DFT results

Q: What does MACE-MPA-0 (machine-learned potential) give for YAlO3 (Imma)?
A: The cell volume is 208.4 Å³ and the number of formula units Z is 4.

Task: estimate the DFT (r2SCAN) result for Ru2B (P63/mmc).
Answer: unit cell volume (Z = 2) 67.68 Å³

Task: estimate the rVV10 result for Nb4AlC3 MAX phase.
Answer: unit-cell volume 212.2 Å³, number of formula units Z 2 and volume per atom 13.26 Å³

Task: estimate the PBE+U result for RbK3EuBr6 (R-3c).
Answer: volume of the conventional unit cell (hexagonal axes, Z = 6) 2544 Å³

Q: What does DFT (r2SCAN) give for KGaGeS4 (Ama2)?
A: The cell volume is 750.4 Å³ and the number of formula units Z is 4.

Task: estimate the r²SCAN+rVV10 result for GaSBr7 (Pc).
Answer: volume of the conventional unit cell 583.9 Å³ and number of atoms in the cell 18

Task: estimate the r²SCAN+rVV10 result for RbAu2Br3 (Imm2).
Answer: cell volume (Z = 2) 388.2 Å³ and volume per atom 32.35 Å³

Task: estimate the DFT (r2SCAN) result for AuGaSn (P4/nmm).
Answer: volume of the unit cell (Z = 2) 132.1 Å³ and volume per atom 22.01 Å³

Task: estimate the r²SCAN+rVV10 result for K5AuP2 (P63/mmc).
Answer: unit-cell volume 504.5 Å³, number of atoms in the cell 16 and volume per atom 31.53 Å³

Q: What does DFT (r2SCAN) give for bcc In?
A: The unit cell volume is 53.38 Å³, the number of atoms in the cell is 2 and the volume per atom is 26.69 Å³.

Task: estimate the PET-OMAD-S (machine-learned potential) result for In4P2AsSb (I-4).
Answer: unit cell volume 450.4 Å³ and number of formula units Z 2

Q: What does rev-vdW-DF2 give for AgCu2Al (P-6m2)?
A: The conventional cell volume is 66.16 Å³, the number of atoms in the cell is 4 and the volume per atom is 16.54 Å³.

Q: What does DFT (PBEsol) give for Cu3Au3Sn2 (Amm2)?
A: The unit cell volume is 264.7 Å³ and the number of formula units Z is 2.

Task: estimate the DFT-LDA result for TiPtSe4 (P-3m1).
Answer: volume of the conventional unit cell 119.9 Å³ and number of atoms in the cell 6

Q: What does PET-OMAD-S (machine-learned potential) give for NbGeO4 (Cmmm)?
A: The conventional cell volume is 126.6 Å³ and the number of formula units Z is 2.

Task: estimate the r²SCANh result for Ca6Se3O2 (C2/m).
Answer: cell volume (Z = 2) 498.9 Å³ and volume per atom 22.68 Å³